Crystal; Space group; Theory; σ_abs/V for a small spherical nanoparticle in water at λ = 400–700 nm [μm²/μm³]; σ_abs/V for a small spherical nanoparticle in water at λ = 700–1350 nm [μm²/μm³]
tetragonal Ni2 P2 Y1; P4/nmm; DFT (r2SCAN); 16; 6.7